Computed values

compound, space group, theory, result
Cr9 Fe3 O19 Sr1, "P63/mmc, #194", r2SCAN+U, μ_0M_s 0.42 T
C5H4N2O5Sr, "P21/c, #14", r2SCAN+rVV10, bulk modulus K 51 GPa
Li1 Ni2 P2, "I4/mmm, #139", DFT (r2SCAN), ratio of absorption cross-section to particle volume for a small sphere suspended in water at wavelengths of 400 to 700 nm 24 μm²/μm³; ratio of absorption cross-section to particle volume for a small sphere suspended in water at wavelengths of 700 to 1350 nm 8.0 μm²/μm³
As2 Cl1 O10 Pr5, "C2/m, #12", DFT (r2SCAN), C44 17.0 GPa; C55 41.9 GPa; C66 50.1 GPa; C15 11.6 GPa; C25 2.3 GPa; C35 13.8 GPa
C3 O2 Zr8, "C2/m, #12", DFT (r2SCAN), 4d-projected local density of states at the Fermi level per eV per zirconium atom 0.67; 2p-projected local density of states at the Fermi level per eV per carbon atom 0.12; 2p-projected local density of states at the Fermi level per eV per oxygen atom 0.062
La2 Ni1 Te1, "R-3m, #166", r2SCAN+rVV10, principal EFG component V_zz at the La site -7.64 ×10²¹ V/m²; quadrupole asymmetry parameter for lanthanum 0.00; magnitude of the La quadrupole coupling constant 38.0 MHz; highest La NQR frequency 8.15 MHz; principal EFG component V_zz at the Ni site -1.15 ×10²¹ V/m²; quadrupole asymmetry parameter for nickel 0.00
Mn1 Ru1 V2, "Fm-3m, #225", DFT (r2SCAN), total magnetic moment per atom 0.01 μB/atom
Tl3Tm3NpS8, R-3m, r2SCAN+rVV10, NN Np–S separation 2.70 Å; NN Tm–S separation 2.70 Å; NN Tl–S separation 3.21 Å